[r2SCAN] V4GaC2S in P-6m2: states at the Fermi level = 0.65 per eV per atom
[LAK] ordered SrPd2As1.5Sb0.5 in P-4m2: density of states within about 0.2 eV of the Fermi level = 0.467 states/eV per atom
[r2SCAN] SrSnF6 in R-3: hole mass (in the ab plane) = 17 m_e, hole mass (along c) = 17 m_e
[r2SCAN] iron molybdenum nitride Fe3Mo5N8 in C2/m: largest spin moment within a sphere = 3.23 μB
[r2SCAN+rVV10] Pd(BF4)2 in C2/m: shear modulus = 10.5 GPa, Young's modulus = 27.5 GPa, Poisson ratio = 0.31, density = 3.67 g/cm³, hydrostatic bulk modulus = 15.1 GPa, universal anisotropy index = 9.1
[DD-RSH-CAM] MoSeS (molybdenum sulfide selenide) in P-3m1, fluorine on the selenium site: transition level above valence band (+1/0) = 0.24 eV, transition level below conduction band (+1/0) = 1.04 eV
[PBEsol] titanium silver antimonide TiAg2Sb in P4/mmm: bulk modulus = 114 GPa
[DD-RSH-CAM] LiSb3O4Br2 in Amm2, (100) in-plane biaxial strain of -1%: calculated band gap = 2.92 eV